Calculated properties

## WNi4Pd3 [I4/mmm]
DFT (r2SCAN) results
energy above the hull (EAH): 102 meV per atom
atomisation energy per atom: 4.83 eV per atom
D(E_F): 0.67 per eV per atom
band-structure Sommerfeld coefficient γ_band: 12.64 mJ/(mol K²)
crystallographic density D_x: 12.02 g/cm^3
formation energy per atom including spin-orbit coupling: 0.034 eV per atom

## DyCd3 [Cmcm]
DFT (r2SCAN) results
energy above the hull (EAH): 0.0 meV per atom
D(E_F): 0.44 per eV per atom
band-structure Sommerfeld coefficient γ_band: 4.12 mJ/(mol K²)
crystallographic density D_x: 8.97 g/cm^3